First-principles data

HgN₂ (C2/m)
functional: DFT (r2SCAN)
remark: without LO-TO splitting
highest Γ-point phonon frequency: 2478 cm^-1

ZrLa₂N₂S₂ (I4/mmm)
functional: DFT (r2SCAN)
formation enthalpy: -2.14 eV/atom

ZnAg₃Cu₃Ni (Amm2)
functional: mBEEF
average DOS within approximately ±0.4 eV of the Fermi level: 0.352 states/eV per atom

Al₄In₃AuBa₂ (P4̄m2), In_Al⁰ center (site 2 of 3), pure-element reservoirs, 30-atom supercell
functional: PET-MAD-S 1.6 (machine-learned potential)
energy of formation: -0.27 eV

Ga₄Mg₇ (P6̄m2)
functional: DFT (r2SCAN)
mean Bader charge on magnesium atoms: 1.47 e
mean Bader charge on gallium atoms: -2.58 e

2H-TaSe₂
functional: r2SCAN+D3(BJ)
remark: without LO-TO splitting
highest Γ-point phonon frequency: 267 cm^-1

AlAu₃Mn (Cmcm)
functional: DFT (r2SCAN)
density ρ: 13.6 g/cc

Sc2Ag4Zn3 (Fmmm)
functional: DFT (r2SCAN)
mean Bader charge on scandium atoms: 1.57 e
mean Bader charge on silver atoms: -0.55 e
mean Bader charge on zinc atoms: -0.31 e

Ca2ZrMoO6 (P-1)
functional: r2SCAN+U
bulk modulus B: 172 GPa

W₅Nb₂ (R3̄m), +1% biaxial (0001) strain at constant perpendicular cell length
functional: DFT (PBEsol)
lowest ω_opt(Γ) (< 0 if imaginary): 137.5 cm^-1

BaCdP2O7 (P-1)
functional: DFT (r2SCAN)
conduction-band effective mass 2° off the bc-plane normal: 0.41 m₀
effective mass of electrons at an angle of 2° to the crystallographic b axis: 0.54 m₀
effective electron mass along c*: 0.92 m₀

Al₃Pt₂ (P3̄m1), 300 K
functional: DFT (r2SCAN)
remark: metallic, and in good metals electrons carry most of the heat; the lattice part leaves out scattering by electrons, so may be too high
κe (Wiedemann–Franz, 300 K): 120 W/m·K
κph ∥ a: 9.0 W/m·K
κL along b: 9.0 W/m·K
lattice thermal conductivity κl in the c direction: 10 W/m·K

MnV₂ (Cmcm)
functional: DFT (r2SCAN)
average interband ε₂ between 800 and 2500 nm: 40

Ni2RhPt (P4/mmm)
functional: DFT (r2SCAN)
unscreened Drude plasma energy: 6.80 eV
minimum Drude plasma frequency over polarization directions: 6.00 eV
energy of the lowest-lying plasmon: 23.04 eV
plasmonic FOM (−Re ε/Im ε) at 633 nm: 0.70
solar-weighted absorptance of an optically thick sample: 25 %
T_lum (film thickness 10 nm): 16 %

Ti4VMo3C8 (R-3m)
functional: r2SCAN with the coupling to phonons
γ (r2SCAN): 24.27 mJ/(mol K²)

InPtTiLi (F4̄3m), temperature: 600, bands: hse06, carriers: holes, doping: 19
functional: r2SCAN's bands fitted to HSE06's (with spin-orbit coupling)
HSE06+SOC band gap of the bands used: 1.38 eV